At the DFT-r2SCAN level, tetragonal TiCuAl2 (P4/mmm, #123) shows a conventional cell volume (Z = 1) of 57.76 Å³.

At the PBEsol+D3 level, trigonal In4Se3S (P3m1, #156) shows a conventional cell volume of 219.7 Å³ and a number of formula units Z of 1.

According to PET-OMat-S (machine-learned potential), hexagonal FePt9 (P-6m2, #187) has a cell volume (10 atoms) of 153.9 Å³ and a volume per atom of 15.39 Å³.

According to PET-OMAD-S (machine-learned potential), HgCd4Se4Te (Imm2) has a cell volume V of 588.6 Å³, a number of formula units Z of 2 and a volume per atom of 29.43 Å³.

At the r²SCAN+rVV10 level, KYCdSe3 (Cmcm) shows a unit-cell volume of 677.0 Å³ and a number of formula units Z of 4.

At the DFT-PBE level, PbSnSTe (R3m) shows a unit cell volume (hexagonal axes, Z = 3) of 360.2 Å³ and a volume per atom of 30.02 Å³.

According to DFT-r2SCAN, tetragonal PdMn (P4/mmm, #123) has a unit cell volume (2 atoms) of 29.75 Å³.

At the r²SCAN+U level, monoclinic CsCrBr2Cl (Cc, #9) shows a volume of the unit cell of 1242 Å³, a number of formula units Z of 8 and a volume per atom of 31.06 Å³.